DFT results

| Formula | Space group | Theory | Result |
|---|---|---|---|
| Nb2O9Sn3Zn | Cm | r²SCAN | ΔEf -2.07 eV atom⁻¹ |
| KHg2-type Al2Sr | - | r²SCAN | maximum ρλ over the transport axes 84.0 ×10⁻¹⁶ Ω m² |